DFT results

Cs5PS4Cl2 [#38] | r²SCAN+rVV10 shifted to the HSE06 gap | refractive index at 589 nm for light polarized along a: 1.81 | refractive index at 589 nm for light polarized along b: 1.80 | index of refraction along c at a wavelength of 589 nm: 1.80
Na3YPu2S6 [#12] | r²SCAN shifted to the HSE06 gap | refractive index at 589 nm for light polarized nearly perpendicular to the ab plane: 2.13 | refractive index at 589 nm in a direction 6° from the a axis: 2.39 | refractive index at 589 nm for light polarized along b: 2.44